Simulation summary

Formula, Symmetry, System, Method, Remark, Result, measured
rhombohedral Ca2Co3Au, R-3m, biaxially strained by -1% in the (10-10) plane, r2SCAN, -, c-axis lattice parameter 13.79 Å; D_calc 7.434 g/cm³; average nearest-neighbor distance 2.700 Å; smallest first-neighbour distance of cobalt 2.501 Å; maximum distance from Co to its first-shell neighbors 3.295 Å; relative change in the (10-10) interplanar spacing 0.734 %, -
tetragonal YPd2Ge2, I4/mmm, "ε_[100] = -0.5%, uniaxial", r2SCAN, -, c-axis lattice parameter 10.15 Å; D_calc 8.170 g/cm³; average nearest-neighbor distance 2.613 Å; smallest first-neighbour distance of yttrium 3.228 Å; maximum distance from Y to its first-shell neighbors 3.312 Å; average transverse strain 0.153 %, -
BaRuO3, P63mc, -1.5% biaxial strain in the (10-10) plane, r2SCAN, -, c-axis lattice parameter 4.999 Å; D_calc 6.684 g/cm³; average nearest-neighbor distance 2.161 Å; smallest first-neighbour distance of oxygen 1.989 Å; maximum distance from O to its first-shell neighbors 2.006 Å; relative change in the (10-10) interplanar spacing 0.823 %, -
tetragonal NaCd2GaO4, I-42m, -, r2SCAN, doubtful: two programs disagree under PBEsol, c-axis lattice parameter 8.542 Å, -
rhombohedral ordered Mg0.5Cd0.5S, R-3m, -, PBEsol, doubtful, c-axis lattice parameter 21.41 Å; mean bond length between the Cd site and its 2 nearest neighbours 2.309 Å, -
tetragonal ordered Cd0.25Hg0.75Te, I-42m, biaxially strained by -2% in the (100) plane, r2SCAN, -, c-axis lattice parameter 12.88 Å; D_calc 7.268 g/cm³; average nearest-neighbor distance 2.831 Å; smallest first-neighbour distance of mercury 2.834 Å; maximum distance from Hg to its first-shell neighbors 2.837 Å; relative change in the (100) interplanar spacing 2.729 %, -
tetragonal ZrO2, P4_2/nmc, "ε_[100] = +3%, uniaxial", r2SCAN, -, c-axis lattice parameter 5.216 Å; D_calc 5.967 g/cm³; average nearest-neighbor distance 2.076 Å; smallest first-neighbour distance of zirconium 2.061 Å; maximum distance from Zr to its first-shell neighbors 2.107 Å; average transverse strain -0.930 %, "unstrained ZrO2 (tetragonal, P42/nmc): a = 3.572, c = 5.192 Å (298 K, in oxidized Zr(Cr0.15Fe0.85)2 powder, XRD Rietveld), density 6.1 g/cm³ (high-temperature form)"
trigonal NaLiAuF6, P-31c, -, r2SCAN, doubtful: two programs disagree under PBEsol, c-axis lattice parameter 9.688 Å, -
hexagonal HgP2, P6_3/mmc, -, PBEsol, doubtful, c-axis lattice parameter 14.09 Å, -
Na2TaBiO6, R3, -1.6% biaxial strain in the (10-10) plane, r2SCAN, -, c-axis lattice parameter 13.60 Å; D_calc 7.279 g/cm³; average nearest-neighbor distance 2.044 Å; smallest first-neighbour distance of sodium 2.291 Å; maximum distance from Na to its first-shell neighbors 2.309 Å; relative change in the (10-10) interplanar spacing 1.191 %, -
tetragonal CdAs2, I4_122, "aluminum-on-arsenic substitution (AlAs), 1/16 substitution", r2SCAN, -, c-axis lattice parameter 4.724 Å; average distance from the impurity site to the 4 nearest atoms 2.623 Å; relative variation of the volume per atom 0.611 %, -
tetragonal Y3Au2In, P4/mmm, biaxially strained by +1% in the (100) plane, r2SCAN, -, c-axis lattice parameter 11.27 Å; D_calc 8.769 g/cm³; average nearest-neighbor distance 3.126 Å; smallest first-neighbour distance of gold 3.081 Å; maximum distance from Au to its first-shell neighbors 3.149 Å; relative change in the (100) interplanar spacing -1.162 %, -
grattarolaite (Fe3PO7), -, "fluorine-on-oxygen substitution (FO) (3-fold site), 14.3% F-doped", PBEsol, not the ground state, c-axis lattice parameter 7.147 Å; average distance from the impurity site to the 3 nearest atoms 2.087 Å; relative variation of the volume per atom -4.393 %, -
rhombohedral TeS2, R-3m, "ε_[11-20] = +3.6%, uniaxial", HSE06+D3, -, c-axis lattice parameter 18.27 Å; D_calc 4.137 g/cm³; average nearest-neighbor distance 2.651 Å; smallest first-neighbour distance of sulfur 2.651 Å; maximum distance from S to its first-shell neighbors 2.672 Å; average transverse strain -0.975 %, -
rhombohedral Rb3TeO3F3, R3, -, r2SCAN, doubtful: two programs disagree under PBEsol, c-axis lattice parameter 15.58 Å, -